Simulation summary

At the r²SCAN+rVV10 level, a-ZrO₂-Nb₂O₅-HfO₂ (molar ratio 64.4:14.9:20.7) (remark: a learned potential made the glass) shows a mass density (ρ) of 5.983 g cm⁻³, a Young modulus of 127.826 GPa, an average cation coordination of 6.409, an average bond length of 2.097 Å and a formation energy E_f of -3.446 eV per atom.
According to r²SCAN, La₂CuAu₃Sb₄ in P4̄m2, tetragonal has a calculated density of 9.549 g cm⁻³, an average nearest-neighbour interatomic distance of 2.840 Å, an a of 4.821 Å, a unit cell dimension c of 10.62 Å and an average Sb-site bond length (first coordination sphere) of 2.746 Å.